ScCoB2 (space group Amm2)
functional: MACE-MPA-0 (machine-learned potential)
unit cell volume: 93.02 Å³
number of formula units Z: 2

ScInGaN3 (space group P2_1/m)
functional: MACE-MPA-0+D3(BJ) (machine-learned potential)
unit cell volume: 133.0 Å³
number of formula units Z: 2